{"formula": "CuAuS", "sg": "Cmcm, orthorhombic", "xc": "r²SCAN", "strongest infrared line [cm-1]": 324, "strongest infrared line's intensity [km/mol]": 104, "total infrared intensity [km/mol]": 273, "highest polar longitudinal frequency [cm-1]": 395}